Formula; Symmetry; Theory; Mean Au–neighbor distance (6 nearest neighbors) [Å]
AuAl; P21/m; r2SCAN; 2.659